Task: estimate the r²SCAN result for CoAu5In2Bi2 [P3m1] (at 2 GPa).
Answer: relative change in volume ΔV/V_0 -2.271 %

Q: What does r2SCAN+rVV10 give for bilayer Ni2PTe2?
A: The normal interface stiffness (K_nn) is 46.9 GPa/nm, the interlayer shear stiffness is 4.27 GPa/nm and the gap between the layers' outermost nuclei is 3.56 Å.

Q: What does r2SCAN+rVV10 give for Rb3Sc3UTe8 [R-3m]?
A: The ΔE_f is -1.4 eV per atom.

Task: estimate the r2SCAN+rVV10 result for Ba2Pt3AgSb4 [P-4m2].
Answer: product of resistivity and electron mean free path along the least favourable axis 41.4 ×10⁻¹⁶ Ω m²

Q: What does r2SCAN+rVV10 give for Rb2TaBr4Cl2 [C2/m]?
A: The hole mass along the b-axis is 7.6 m0 and the m_h at 13° to [001] is 25 m0.

Q: What does r²SCAN give for FeGa2Se4 [P-42m]?
A: The F_vib including zero-point energy at 50 K is 29 meV atom⁻¹, the F_vib including zero-point energy at 100 K is 25 meV atom⁻¹, the F_vib including zero-point energy at 200 K is 4 meV atom⁻¹, the F_vib including zero-point energy at 298 K is -28 meV atom⁻¹, the F_vib including zero-point energy at 600 K is -168 meV atom⁻¹ and the F_vib including zero-point energy at 1000 K is -413 meV atom⁻¹.

Task: estimate the PBEsol result for CrFeIr2 [Pmmm] (remark: doubtful: it relaxed to a cell whose proportions differ from the given one's by over 8%).
Answer: net magnetic moment μ 0.5 μB per atom

Q: What does HSE06 give for PbErCuS3 [Cmcm] (remark: 4f levels left out)?
A: The calculated band gap is 2.4 eV.